Computed values

r2SCAN gives Al7Pt4Sc3 (001) (space group C2/m) a surface energy of 1.49 J/m².
r2SCAN predicts that CuBO2 (space group I-42d) (remark: signs depend on the cell's orientation) has an electrons' part of the Pockels coefficient (r63) of 0.43 pm/V and an electrons' part of the Pockels coefficient (r41) of 0.42 pm/V.
r2SCAN+rVV10 gives Zn6BiIO12 (space group Pa-3) a volume of 11.4 Å³ per atom.
r2SCAN+rVV10 predicts that F-43m BeTe(110) on F-43m SiGe(110) has a work of separation of 1.80 J/m², a shortest distance across of 2.23 Å and an interface dipole of -0.591 eV.
r2SCAN gives In4Au4Ba3 (space group Immm) a states at Fermi level with spin-orbit coupling of 0.63 per eV per atom.
r2SCAN gives SnIn3Rb3O8 (space group R-3m) a nearest neighbours (Sn–O) of 2.11 Å, a nearest neighbours (In–O) of 2.19 Å and a nearest neighbours (Rb–O) of 2.86 Å.
r2SCAN gives Sc2MgON2 (space group P21/m) a formation energy of -2.36 eV per atom.
r2SCAN with HSE06 band edges predicts that O(i) in cubic Ag2O has a zero phonon line (electron capture at charge +1) of 0.78 eV, a relaxation energy (electron capture at charge +1) of 0.38 eV, a mean phonon energy (electron capture at charge +1) of 26 meV, a classical barrier to nonradiative capture (electron capture at charge +1) of 0.11 eV, an emission peak if radiative (electron capture at charge +1) of 0.41 eV and an emission width at 300 K (electron capture at charge +1) of 0.34 eV.
r2SCAN gives Sr3Pd2Zn2P4 (space group P-3m1) a magnetic moment of 0.00 μB per atom.
a dielectric-dependent hybrid+SOC gives a K0.5Na0.5Ta0.25Nb0.75O3/K0.5Ag0.5Ta0.25Sb0.75O3 heterostructure, (001) orientation, at the in-plane lattice constant of K0.5Na0.5Ta0.25Nb0.75O3 (remark: this method failed a lab check: barrier for electrons) an electron barrier from the first layer into the second of -0.269 eV.
r2SCAN predicts that Ga2In2NSb3 (space group P3m1) has a lowest optical phonon at the zone centre (negative if imaginary) of -141.7 cm⁻¹.
r2SCAN gives Ni4BaSi12 (space group Im-3) a formation energy of -0.08 eV per atom.
HSE06+D3 predicts that InNaTe2 (space group I4/mcm) has a calculated band gap of 1.29 eV.
r2SCAN predicts that neutral O(i) in SnGaNi (space group F-43m) (24-atom supercell) has a density of states within about 0.4 eV of the Fermi level of 0.392 states/eV per atom.
r2SCAN predicts that GaNi4Ca2Si3 (space group P-4m2) has an elastic constant (C11) of 193 GPa, an elastic constant (C12) of 52.5 GPa, an elastic constant (C13) of 98.2 GPa, an elastic constant (C33) of 164 GPa, an elastic constant (C44) of 62.2 GPa and an elastic constant (C66) of 38.0 GPa.
r2SCAN gives Zn2Rh3Hf (space group P-3m1) an interband ε2 (3 eV) of 14 and an interband ε2 (5 eV) of 9.7.
r2SCAN+U gives V2ZnCaO6 (space group P-1) a mean Bader basin volume (Ca) of 11.9 Å³, a mean Bader basin volume (Zn) of 11.4 Å³, a mean Bader basin volume (V) of 8.2 Å³ and a mean Bader basin volume (O) of 15.7 Å³.
SevenNet-l3i5 (machine-learned potential) gives AgNi4Sn (space group F-43m) (remark: without LO-TO splitting) a highest zone-center phonon of 340 cm⁻¹.
r2SCAN shifted to the HSE06 gap predicts that Eu(CH3ON)2(HCO2)3 (space group C2) has a refractive index at 589 nm (at 9° from c) of 1.61, a refractive index at 589 nm (along b) of 1.62 and a refractive index at 589 nm (nearly perpendicular to the bc plane) of 1.63.
r2SCAN+rVV10 gives CaRuF6 (space group C2/m) a largest spin moment within a sphere of 1.15 μB.
PET-MAD-S 1.6 (machine-learned potential) gives CaLiAs (space group P-6m2) a volume of 21.4 Å³ per atom.
r2SCAN predicts that PdTa3N (space group Cmcm) has a shear modulus of 79.6 GPa, a Young's modulus of 216 GPa, a Poisson ratio of 0.36, a density of 15.1 g/cm³, a hydrostatic bulk modulus of 255 GPa and a universal anisotropy index of 1.2.
r2SCAN predicts that Ca3Cu4Sn7 (space group C2/m) has a states at the Fermi level per eV per atom of its element (Ca 3d) of 0.26, a states at the Fermi level per eV per atom of its element (Cu 3d) of 0.071, a states at the Fermi level per eV per atom of its element (Sn 5s) of 0.050 and a states at the Fermi level per eV per atom of its element (Sn 5p) of 0.31.
r2SCAN+SOC predicts that hole carriers in Al3Ir (space group P63/mmc) (remark: The undoped crystal's own electrons and holes change the coefficient by 10 μV/K or more up to 10²¹ per cm³ at 300 K, up to 10²¹ at 600 K and up to 10²¹ at 900 K, and the second set's often at heavier doping and lower temperature too. Those values, of which some even have their sign reversed, hang on the overlap, and on giving electrons and holes the same relaxation time. HSE06 gives these bands no gap) has a Seebeck coefficient at 900 K (doping 1e+18 per cm³) of -7 μV/K, a Seebeck coefficient at 900 K (doping 1e+19 per cm³) of -7 μV/K, a Seebeck coefficient at 900 K (doping 1e+20 per cm³) of -7 μV/K and a Seebeck coefficient at 900 K (doping 1e+21 per cm³) of -6 μV/K.
r2SCAN gives V2CP MAX phase (space group P63/mmc) (remark: metallic, and in good metals electrons carry most of the heat) an electronic thermal conductivity by Wiedemann Franz at 300 K of 38 W/(m K), a bulk over shear modulus of 1.45, a longitudinal sound speed of 9.15 km/s, a transverse sound speed of 5.48 km/s, a mean sound speed of 6.06 km/s, a Debye temperature of 811 K and a minimum lattice thermal conductivity of 2.3 W/(m K).
r2SCAN gives PuFeAl2 (space group Cmcm) a largest atomic moment of 4.46 μB, a magnetisation of 0.66 T and a size of the spin polarisation at Fermi level of 41 %.
spin-polarised G0W0@r2SCAN (with r2SCAN+U's spin-orbit coupling added) gives CuNa4O3 (space group Cc) (start: r²SCAN) a band gap by G0W0 from r2SCAN with spin-orbit coupling of 2.94 eV and a splitting of the conduction edge between the spins by G0W0 from r2SCAN with spin-orbit coupling of 0.20 eV.
r2SCAN predicts that Ga3Zn4CuY2 (space group P-4m2) (-2% (100) biaxial strain) has a volume of 17.1 Å³ per atom.
r2SCAN predicts that SrGeOSe2 (space group P212121) (remark: without LO-TO splitting) has a highest zone-center phonon of 786 cm⁻¹.
r2SCAN with HSE06 band edges gives interstitial H in Ca2ZrTiSi2O10 (space group P-1) (remark: further charges may be stable) an emission width at 300 K (hole capture at charge 0) of 0.72 eV.
r2SCAN gives FrY(CO3)2 (space group C2/c) a distance to the next valence band of 0.19 eV.
HSEsol gives Mg2GeS4 (space group Fd-3m) a volume of 19.0 Å³ per atom.